{"compound": "CrVI4", "space_group": "Imma", "method": "r²SCAN+rVV10", "M_tot [μB per formula unit]": 7.00}
{"compound": "Ag2MnSi", "space_group": "Fm-3m", "method": "DFT (LDA)", "remark": "another spin order may be lower", "magnetic moment per formula unit [μB]": 3.94}
{"compound": "Ni2CoFe3", "space_group": "P4/mmm", "method": "LDA+SOC", "remark": "another spin order may be lower", "total magnetic moment [μB per formula unit]": 9.23}
{"compound": "Zr2SiN4", "space_group": "Pmna", "method": "DFT-r2SCAN", "net magnetic moment [μB/formula unit]": 0.00}
{"compound": "sanguite (potassium copper trichloride)", "method": "OFR2", "remark": "not the ground state", "total magnetic moment per formula unit [μB]": 1.0}
{"compound": "MnCr8", "space_group": "I4/mmm", "method": "DFT-r2SCAN", "net magnetic moment [μB/formula unit]": 0.00}
{"compound": "Ti16Fe15As", "space_group": "Fm-3m", "method": "DFT-r2SCAN", "net moment [μB/formula unit]": 8.28}
{"compound": "La2NiO4", "space_group": "Fmmm", "method": "HSEsol", "total spin moment [μB/formula unit]": 0.00}